| compound | symmetry | case | method | result | experimental value |
|---|---|---|---|---|---|
| Li3CrO4 | Pmn21 | - | HSE06 hybrid DFT | magnetic moment 0.12 μB/atom | - |
| BInN2 | P3m1, no. 156 | - | vdW-DF-cx | CBM effective mass 0.17 m_0 | - |
| half-Heusler LuPtSb | F-43m | - | r2SCAN+rVV10 with independent particles and r2SCAN+rVV10's gap | independent-particle electronic dielectric constant 19.50; variation of the optical absorption onset with polarisation 0.00 eV | - |
| SSe3Y4 | Pm-3m, no. 221 | - | DFT-LDA | longitudinal wave velocity of the polycrystalline aggregate 5.040 km/s; isotropic aggregate VS 2.591 km/s; elastic Debye temperature θD 308.8 K | - |
| Cd3Hg3SeTe5 | Cm, no. 8 | - | Stillinger-Weber (force field) | softest optical mode frequency at q = 0 (negative if unstable) 37.08 cm^-1 | - |
| α-Li2O | - | under biaxial strain of -1% in the (001) plane | PBE+D3 | E_strained − E_unstrained 1.130 meV atom⁻¹; average in-plane normal stress (+ tensile, − compressive) -2.316 GPa | - |
| HfSe4Ti | P-3m1, no. 164 | - | optB88-vdW | C33 37.59 GPa; C44 11.29 GPa; Poisson's ratio (Hill) 0.231 | - |
| rhombohedral perovskite Cl3CsGe | - | temperature: 300, carriers: holes, doping: 18 | r2SCAN meta-GGA | AMSET hole mobility along the second-best axis at 300 K 35 cm²/(V s); polar optical phonon (POP) fraction of intrinsic hole scattering at 300 K 95 %; hole mobility at p = 10¹⁸ cm⁻³ and 300 K (AMSET) 62 cm²/(V s); hole conductivity σp from AMSET (10¹⁸ holes/cm³, 300 K) 10 S/cm; deformation potential constant for holes 5.1 eV; ε∞ (AMSET input) 3.9 | - |
| CaCl2 | R-3m, no. 166 | - | r2SCAN meta-GGA | mass per unit volume 2.12 g/cm³; energy relative to competing phases 19 meV atom⁻¹; atomisation energy per atom 4.28 eV per atom | CaCl2 (Pnnm): cohesive energy = 291.5 kcal/mol; CaCl2 (hydrophilite, Pnnm): density = 2.15 g/cm³ |
| InSbSe2Te | - | two-dimensional crystal | DFT (PBEsol) | enthalpy of formation -0.29 eV per atom | - |
| Cr3Si-type NiV3 | - | - | r2SCAN meta-GGA | magnetic moment 0.00 μB/atom | - |
| BaPt4Ge12 | Im-3 | - | DFT (PBE) | volume 20.0 A^3/atom | - |